Simulation summary

Calculations on Ba₆RhPd₂Pt [R3, rhombohedral] with DFT (r2SCAN) yield a ħω_p of 2.44 eV, an RMS Fermi velocity of 3.86 ×10⁵ m/s, a ρ0 × λ of 32.9 ×10⁻¹⁶ Ω m², a plasma frequency along the direction where it is lowest of 2.07 eV, a plasma frequency along the direction where it is highest of 3.05 eV and a ρλ product along the best axis of 21.5 ×10⁻¹⁶ Ω m².

Calculations on Cs₂WBr₄F₂ [C2/m, monoclinic] with r2SCAN+U+rVV10 shifted to the HSE06 gap yield a zero-frequency electronic refractive index of 1.88, an electronic part of the relative permittivity (εel) of 3.55, an index of refraction at 589 nm of 1.95, a long-wavelength birefringence of 0.194, a 589 nm birefringence of 0.247 and a direct absorption edge (α = 1 μm⁻¹) of 2.81 eV.

Calculations on Pb₂SBr₂ [Cmcm, orthorhombic] with r2SCAN shifted to the HSE06 gap + spin-orbit coupling yield a refractive index along the a axis at 589 nm of 2.95, a real part of the refractive index for E ∥ b at 589 nm of 2.89 and a RI at 589 nm (along c) of 2.96.

With HSE06 with r2SCAN's spin-orbit shift, we obtain for a bilayer with PtSTe on top of MoSe₂ a calculated bandgap of MoSe₂ of 1.79 eV and a calculated bandgap of PtSTe of 1.23 eV.